Simulation summary

Crystal; Symmetry; Case; Method; Remark; Net magnetic moment [μB per atom]
Sr2CrWO6 double perovskite; I4/m, tetragonal; -; vdW-DF-cx; -; 0.20
trigonal W2MoVTe8; P3m1, trigonal; -; PBEsol+SOC; -; 0.07
tetragonal La2Pd2S5; I4/m, tetragonal; -; r²SCAN+rVV10; -; 0.00
rhombohedral CdFeC2O6; R-3, rhombohedral; -; r²SCAN+rVV10; -; 0.40
rhombohedral NiAg2Mn2O6; R3, rhombohedral; -; r²SCAN+rVV10; -; 0.18
KOs2O6; Fd-3m; -; revPBE+D3; -; 0.00
orthorhombic Ca3AgBi2; Pnma, orthorhombic; -; r²SCAN+rVV10; -; 0.00
rhombohedral Sr3Ga2O6; R-3, rhombohedral; -; HSE06; -; 0.00
monoclinic Rb2CaPaS4; P2/m, monoclinic; -; r²SCAN+rVV10; -; 0.00
tetragonal K3ReClF6; P4/mbm, tetragonal; -; r²SCAN; -; 0.27
orthorhombic Ba4In3Si; Pmm2, orthorhombic; -; r²SCAN; -; 0.00
rhombohedral Hf2B2C; R-3m, rhombohedral; -; r²SCAN; -; 0.00
monoclinic Ba5La; P2/m, monoclinic; -; r²SCAN; -; 0.00
orthorhombic BaLaAg10; Pmmm, orthorhombic; -; r²SCAN; -; 0.00
cubic ErPtP; F-43m, cubic; -; rVV10+U; -; 1.00
AcScNpO6; P-31c; -; r²SCAN+U; -; 0.11
orthorhombic CdIr3O8; Cmmm, orthorhombic; -; r²SCAN; the magnetic order is undecided; 0.00
ZrZnAl; Imma; -; r²SCAN; -; 0.00
orthorhombic Zr2Cr2CN3; Imm2, orthorhombic; at the lattice parameters of Zr2Mo2CN3; GGA-PBEsol; -; 0.14
rhombohedral K3Y2Sc4Ni4Bi5Se2; R3m, rhombohedral; -; r²SCAN+rVV10; -; 0.00
tetragonal MgGaAlS4; I-4, tetragonal; -; r²SCAN+rVV10; -; 0.00
monoclinic Na2Sr3PaSe6; C2/m, monoclinic; -; r²SCAN+rVV10; -; 0.08
tetragonal CaLaCoO4; I4mm, tetragonal; -; r²SCAN+U; -; 0.00
SnV2S5Te; P3m1; +1% biaxial strain in the (0001) plane; vdW-DF2; -; 0.22